DFT results

According to r2SCAN meta-GGA, the uranium cobalt silicide U$_2$Co$_3$Si (P6$_3$/mmc, no. 194) has a cell volume (12 atoms) of 168.8 Å³.

At the r2SCAN meta-GGA level, the ruthenium rhodium iridium boride RuRh$_5$IrB$_3$ (Cmc2$_1$, no. 36) shows a cell volume of 464.0 Å³, a number of formula units Z of 4 and a volume per atom of 11.60 Å³.

At the r2SCAN meta-GGA level, the mercury magnesium telluride HgMg$_3$Te$_4$ (Amm2, no. 38) shows a cell volume of 547.1 Å³ and a number of formula units Z of 2.

At the rigid-ion Morse (force field) level, ilmenite-type NiTiO$_3$ shows a cell volume (hexagonal axes) of 311.8 Å³ and a number of atoms in the cell of 30.